First-principles data

| crystal | space group | system | method | remark | result | measured |
|---|---|---|---|---|---|---|
| Mg3SnTe4 | I-42m | - | r2SCAN+rVV10 | - | hole effective mass in the ab plane 0.53 mₑ; c-axis hole effective mass 4.7 mₑ | - |
| Mg3Y3AuCu2 | P-62m | (10-10) slab, 6.4 Å thick | HSE12 | - | average DOS within approximately ±0.2 eV of the Fermi level 0.685 states/eV per atom | - |
| KLuRuH6 | F-43m | - | DFT-r2SCAN | - | E_f -0.45 eV/atom | - |
| Gd0.875Y0.125TiO3 | Pnma | configurationally random alloy | r2SCAN+U | - | energy of mixing 0.3 meV per atom; Ω (regular solution model) 0.012 eV per shared site; net spin magnetic moment per atom 1.02 Bohr magnetons per atom; crystallographic density Dx 6.87 g/cm³; relative volume of mixing ΔV_mix/V_Vegard 0.0 % | - |
| orthorhombic AlInN2(010) [wurtzite (10-10)]/trigonal MgCl2(0001) | - | - | r2SCAN+rVV10 | - | ideal work of separation (W_sep) 0.310 J m⁻²; minimum distance across the interface d_min 3.36 Å; interface dipole 0.378 eV | - |
| Co2NiCu2 | R-3m | (10-11) slab, 8.5 Å thick | DFT-PBEsol | - | average DOS within approximately ±0.2 eV of the Fermi level 1.017 states/eV per atom; near-EF spin polarization -67.38 %; highest spin magnetic moment among all atomic sites 1.841 μ_B | - |
| La2AcGaN4 | Cmcm | - | r2SCAN shifted to the HSE06 gap | - | refractive index at 589 nm for light polarized along a 2.93; refractive index at 589 nm for light polarized along b 3.04; refractive index at 589 nm for light polarized along c 2.77 | - |
| Nb2VC3 | C2/m | (1 0 -1) slab, slab: large | DFT-r2SCAN | - | Ead of F using r²SCAN -1.302 eV | - |
| V3MoN4 | P63/mmc | (10-12) surface | DFT-r2SCAN | - | specific surface energy 2.59 J m⁻² | - |
| Na2PtS2 | Immm | (1 0 0) slab, 10.6 Å thick | MACE-MPA-0+D3(BJ) (machine-learned potential) | - | specific surface energy 1.45 J m⁻² | - |
| MoTeSe on Mo0.75W0.25Te2 | - | - | r2SCAN+rVV10 with HSE06 band edges | - | Ec(MoTeSe) - Ec(Mo0.75W0.25Te2) -0.429 eV | - |
| BaY5Bi6 | C2/m | - | r2SCAN+rVV10 | - | 5p orbital population per Ba atom (occupied states) 6.0; centre of gravity of the occupied Ba 5p states with respect to the Fermi energy -12.98 eV; 4d orbital population per Y atom (occupied states) 1.9; 6s orbital population per Bi atom (occupied states) 1.7; centre of gravity of the occupied Bi 6s states with respect to the Fermi energy -10.11 eV; 6p orbital population per Bi atom (occupied states) 4.0 | - |
| rock-salt BaTe | - | - | revPBE | - | cell parameter a 7.141 Å | a = 6.99 Å (rock-salt, 298 K) |
| spinel Li2NiMn3O8 | - | - | r2SCAN+U | - | elastic tensor component C11 210 GPa; elastic tensor component C12 102 GPa; elastic tensor component C44 92.7 GPa | - |
| BiZnReO7 | P-3 | - | r2SCAN+rVV10 | - | shear modulus μ 24 GPa; modulus of elasticity 63 GPa | - |
| Ba3NbAs3O | Pnma | - | r2SCAN+rVV10 | - | average self-force constant of Ba 71 N/m; average self-force constant of Nb 381 N/m; average self-force constant of As 106 N/m; average self-force constant of O 176 N/m | - |
| Pt6SnBi | P4/mmm | - | DFT-r2SCAN | - | D(EF) with spin-orbit interaction 0.55 per eV per atom | - |
| AgBiSCl2 | Cmcm | vacancy on the S sublattice, growth conditions giving the lowest defect formation energy | r2SCAN with HSE06 band edges | further charges may be stable | defect formation energy of the +2 charge state for EF at the valence band edge -0.55 eV | - |
| TiFe4Sn | F-43m | (1 1 0) slab, TiFe2Sn-terminated, with 2 Fe beneath | DFT-r2SCAN | - | electron work function 4.08 eV | - |
| CuSnOS | P4/nmm | - | r2SCAN+rVV10 | - | absorptive part of the interband relative permittivity at 3 eV 2.2; absorptive part of the interband relative permittivity at 5 eV 4.3 | - |
| La2AuGaAl6 | P4mm | - | DFT-r2SCAN | - | volume per atom 20.8 Å^3/atom | - |
| Y3Ni6Zn5 | Immm | u: 0.1, j: 0.0, double counting: fixed, bands: r2scan, kelvin: 600 | r2SCAN+DMFT at 600 K with U = 0.1 eV, J = 0 eV and a fixed double counting | - | magnetic-ion contribution to the states at the poorer edge of the DMFT gap (0 if there is no gap or a wide band sets it) 0.00 % | - |
| MgNb2Pd9 | P4/mmm | - | DFT-r2SCAN | - | Re εr at 633 nm wavelength 5.7; imaginary part of the dielectric constant at a wavelength of 633 nm 42 | - |
| NaCuMnTe3 | P21/m | - | r2SCAN+rVV10 | - | dNN(Cu–Cu) 2.60 Å; distance between the nearest copper and tellurium atoms 2.61 Å; distance between the nearest manganese and tellurium atoms 2.74 Å; distance between the nearest sodium and tellurium atoms 3.23 Å | - |
| Ca2MgAu3Ga4 | P-4m2 | - | DFT-r2SCAN | - | bare intraband plasma frequency ħω_p 5.98 eV; lowest of the three principal unscreened plasma energies 5.46 eV; lowest volume plasmon energy Ep 12.45 eV; −ε1/ε2 at 633 nm 0.65; αs (opaque sample) 29 %; visible light transmittance of a 10 nm film 37 % | - |
| CsCl-type RuAl | - | shear strain of +3% between the [001] and [110] directions | HISS | - | average DOS within approximately ±0.2 eV of the Fermi level 0.551 states/eV per atom; mean Fermi speed 7.149 10⁵ m/s; ΔE vs. the undeformed cell 5.254 meV per atom; shear stress 4.151 GPa | - |
| Sc2S3 | C2/c | free carriers (electrons) | HSE06 + spin-orbit coupling | - | S at carrier concentration 1e+18 cm⁻³ and T = 900 K -657 μV K⁻¹; S at carrier concentration 1e+19 cm⁻³ and T = 900 K -459 μV K⁻¹; S at carrier concentration 1e+20 cm⁻³ and T = 900 K -271 μV K⁻¹; S at carrier concentration 1e+21 cm⁻³ and T = 900 K -108 μV K⁻¹ | - |
| Mg0.062Ge0.938Se | Pnma | configurationally random alloy | r2SCAN+rVV10 | - | E_f -0.27 eV/atom | - |
| Ba2YAlO5 | P21/c | at 600 K | DFT-r2SCAN | - | frequency below which phonons contribute 50% of κL in 100 nm grains 49 1/cm; frequency below which phonons contribute 90% of κL in 100 nm grains 420 1/cm | - |
| Cu4ZrS4 | I-42m | - | DFT-r2SCAN | - | energy above the ground-state hull 59 meV per atom; energy of cohesion 4.38 eV/atom; crystallographic density Dx 4.76 g/cm³ | - |
| MnO(SO4) | P-1 | - | r2SCAN+U | - | mean-field ordering temperature 484 K; TCW 481 K; magnon bandwidth 184 meV | - |
| Mg14ZrV | Amm2 | - | DFT-r2SCAN | - | partial DOS of Zr 4d states at EF per eV and Zr atom 1.45; partial DOS of V 3d states at EF per eV and V atom 0.68 | - |